Calculated properties

Compound  Space group  Method  Result
IrSr2  Fm-3m, #225  PBEsol+SOC  superconducting gap 0.019 meV; London penetration depth 68 nm; coherence length 2700 nm; Sommerfeld coefficient with phonon enhancement 11 mJ/(K² mol of formula units); states of both spins at Fermi level 1.08 per eV per atom; plasma energy 3.4 eV
LuCu6O8  Fm-3m  r2SCAN  volume 12.9 Å³ per atom